{"compound": "RhCuSe₂S₂", "space_group": "P2₁/c", "method": "r²SCAN", "total magnetic moment per formula unit [μB]": 0.00}
{"compound": "YSc3Zr2", "space_group": "Cmcm", "method": "r²SCAN", "magnetic moment per formula unit [μB]": 0.00}
{"compound": "LaCu₂O₄ (lanthanum copper oxide)", "space_group": "C2/c", "method": "r²SCAN", "magnetic moment [μB per formula unit]": 0.00}
{"compound": "LiCuAl₂S₄ (lithium copper aluminum sulfide)", "space_group": "I4̄", "method": "r²SCAN", "net moment per formula unit [μB]": 0.00}